Calculated properties

With r2SCAN + spin-orbit coupling, we obtain for C15H12ClN5O (space group P2_1) a valence-band spin splitting of 0.00 meV and a spin-orbit-induced spin splitting in the conduction band of 0.00 meV.